LaSF (001) (P4/nmm) on BaMoO4 (001) (I41/a) | r²SCAN+rVV10 with HSE06 band edges | valence band offset Ev(LaSF) − Ev(BaMoO4) 2.09 eV | conduction band offset Ec(LaSF) − Ec(BaMoO4) -1.08 eV
MnF2 (100) (P42/mnm) on BN (0001) (P63/mmc) | r²SCAN+rVV10 with HSE06 band edges | valence band offset Ev(MnF2) − Ev(BN) -0.87 eV | conduction band offset Ec(MnF2) − Ec(BN) -1.56 eV
P63/mmc MoSe2(0001) on F-43m ZnSe(100), fit 2 | r²SCAN+rVV10 with HSE06 band edges | valence band offset Ev(MoSe2) − Ev(ZnSe) 0.0364 eV | conduction band offset Ec(MoSe2) − Ec(ZnSe) -0.904 eV
ZnCl2 (110) (Pna21) on YVO4 (110) (I41/amd) | r²SCAN+rVV10 with HSE06 band edges | valence band offset Ev(ZnCl2) − Ev(YVO4) 0.77 eV | conduction band offset Ec(ZnCl2) − Ec(YVO4) 1.88 eV